DFT results

| Formula | Symmetry | Theory | Result |
|---|---|---|---|
| Hg₂ZnAu₂Y₂ | P1 | PBEsol | unit cell volume (7 atoms) 146.6 Å³ |
| Cs2NiBr5 | I4mm | PBEsol | unit cell volume 568.6 Å³; number of formula units Z 2; volume per atom 35.53 Å³ |
| CoCuCrS4 | P222 | rVV10 | cell volume (Z = 1) 140.9 Å³; volume per atom 20.12 Å³ |
| GaInO₃ | R32 | MACE-MPA-0 (machine-learned potential) | conventional cell volume (hexagonal axes, 30 atoms) 346.5 Å³ |
| AlInNSb | R3m | PET-MAD-S 1.6 (machine-learned potential) | volume of the conventional unit cell (hexagonal axes, 12 atoms) 258.8 Å³ |
| Sc4Te3S9 | Cm | rev-vdW-DF2 | volume of the unit cell 651.9 Å³; number of formula units Z 2; volume per atom 20.37 Å³ |
| Ga₂BaLiNaO₂N₂ | P2/m | LDA | volume of the unit cell (18 atoms) 224.6 Å³ |
| MoAl4 | R-3m | HSE06 | unit cell volume (hexagonal axes, Z = 3) 238.6 Å³ |
| Nb4SeS3 | P-6m2 | PET-OMAD-S (machine-learned potential) | unit cell volume 125.7 Å³; number of atoms in the cell 8 |
| AlGaInP₃ | P3m1 | PBE | volume of the unit cell (12 atoms) 271.7 Å³; volume per atom 22.64 Å³ |
| Zr₂Ta₄C₃ | P3m1 | PET-OMAD-S (machine-learned potential) | volume of the conventional unit cell (Z = 1) 130.5 Å³ |
| BiLuC₃N₆ | R3 | r²SCAN | unit cell volume (hexagonal axes) 536.7 Å³; number of atoms in the cell 33; volume per atom 16.26 Å³ |
| NpIn₂KI₆ | R3 | r²SCAN+rVV10 | volume of the unit cell (hexagonal axes) 1372 Å³; number of formula units Z 3 |
| Pb3ZrTi2O9 | Pmm2 | PBE | unit cell volume 215.3 Å³; number of atoms in the cell 15 |
| carbon nitride imide (C₂HN₃) | - | r²SCAN | conventional cell volume (24 atoms) 138.2 Å³ |
| HfMnCu₂F₈ | I4̄ | PBE+U | unit cell volume 299.8 Å³; number of formula units Z 2 |
| Ir₄PuB₄ | P4₂/n | r²SCAN | volume of the unit cell (18 atoms) 231.3 Å³ |
| Fe₄V₃NbSb₄ | P4̄3m | r²SCAN | conventional cell volume (Z = 1) 195.2 Å³ |
| Ag₂CuNi₄ | Cmcm | PBEsol | conventional cell volume 345.6 Å³; number of formula units Z 4 |
| Ni₂EuPH | Cmcm | r²SCAN | cell volume (Z = 4) 254.4 Å³ |
| Cs2Cd6As5 | Imm2 | r²SCAN | unit cell volume (Z = 2) 764.9 Å³ |
| B1 lanthanum monotelluride | - | PET-MAD-S 1.6 (machine-learned potential) | cell volume (8 atoms) 268.4 Å³; volume per atom 33.55 Å³ |
| Au (gold) | Fm3̄m | rSCAN | cell volume V (4 atoms) 70.22 Å³ |
| ordered CGe₀.₅Si₃.₅ | R3m | SevenNet-0 (machine-learned potential) | volume of the conventional unit cell (hexagonal axes) 472.0 Å³; number of atoms in the cell 30 |
| Ti₅Si₃ (pentatitanium trisilicide) | I4/mcm | PBE | cell volume V (Z = 4) 494.6 Å³ |
| Fe₄Mn₃LaO₁₂ | Im3̄ | r²SCAN+U | unit-cell volume (40 atoms) 420.8 Å³; volume per atom 10.52 Å³ |
| In₂Zn₂Sr₃Ge₄ | P3̄m1 | r²SCAN | unit cell volume 279.7 Å³; number of formula units Z 1 |
| VGaGe₂ | R3m | LDA | volume of the conventional unit cell (hexagonal axes, 12 atoms) 193.5 Å³ |
| MoScGe | P6̄2m | r²SCAN | cell volume V 157.4 Å³; number of atoms in the cell 9 |
| SnAu₄Sb | C2/m | PET-OMAD-S (machine-learned potential) | unit cell volume (Z = 2) 245.0 Å³ |
| WZrS₂Te₂ | P3m1 | r²SCAN+rVV10 | volume of the unit cell 143.5 Å³; number of atoms in the cell 6; volume per atom 23.92 Å³ |
| Heusler AlHfNi₂ | - | MS2 | cell volume (16 atoms) 217.8 Å³ |